With PBEsol+DMFT, we obtain for rhombohedral PdAu6 intermetallic (R-3m) a linear specific heat coefficient γ of 4.858 mJ/(mol K²). Calculations on rhombohedral cadmium titanium carbide CdTi2C (R-3m) with PBEsol+DMFT yield a linear specific heat coefficient γ of 5.684 mJ/(mol K²). With PBEsol+DMFT, we obtain for cubic WCo intermetallic (Pm-3m) (remark: not the ground state) a linear specific heat coefficient γ of 17.430 mJ/(mol K²). With PBEsol+DMFT, we obtain for rhombohedral GeTiSe3 (R-3) a linear specific heat coefficient γ of 11.040 mJ/(mol K²). With PBEsol+DMFT, we obtain for monoclinic FeS2I (C2/m) a linear specific heat coefficient γ of 14.672 mJ/(mol K²). With PBEsol+DMFT, we obtain for orthorhombic TiGeSi (Imm2) a linear specific heat coefficient γ of 3.855 mJ/(mol K²). With PBEsol+DMFT, we obtain for Hf3Zr3CoBi2 (P-62m) (+0.5% biaxial strain in the (0001) plane) a linear specific heat coefficient γ of 16.146 mJ/(mol K²). With PBEsol+DMFT, we obtain for a (001) film of nickel gallium antimonide Ni8Ga2Sb (roughly 11 angstroms thick, using the ordered phase's crystallographic axes, outermost nickel atoms replaced by platinum) a linear specific heat coefficient γ of 30.99 mJ/(mol K²). With PBEsol+DMFT, we obtain for a (0001) film of Pd3Ni (about 9 Å thick, with Pt for the outermost Pd) a linear specific heat coefficient γ of 46.64 mJ/(mol K²). Calculations on Co3Pt (P4/mmm) with PBEsol+DMFT yield a linear specific heat coefficient γ of 71.44 mJ/(mol K²). Calculations on trigonal Ni2Sn3 intermetallic (P-3m1) with PBEsol+DMFT yield a linear specific heat coefficient γ of 6.715 mJ/(mol K²). Calculations on an orthorhombic tantalum nickel germanide TaNiGe(001) slab (Pnma) (3.6 Å thick layer) with PBEsol+DMFT yield a linear specific heat coefficient γ of 5.523 mJ/(mol K²). With PBEsol+DMFT, we obtain for rhombohedral La2Mn17 intermetallic (R-3m) a linear specific heat coefficient γ of 206.3 mJ/(mol K²). In experiments on Co (P63/mmc), the Sommerfeld coefficient is 4.73 mJ/(mol K²) (low-temperature specific heat). Calculations on hcp cobalt (Co) with PBEsol+DMFT yield a linear specific heat coefficient γ of 13.04 mJ/(mol K²). With PBEsol+DMFT, we obtain for rhombohedral cobalt telluride Co5Te6 (R-3) a linear specific heat coefficient γ of 29.24 mJ/(mol K²). With PBEsol+DMFT, we obtain for orthorhombic ordered Mn2Ga0.5Al0.5 (Cmmm) (biaxially strained by -3.6% in the (001) plane) a linear specific heat coefficient γ of 10.815 mJ/(mol K²).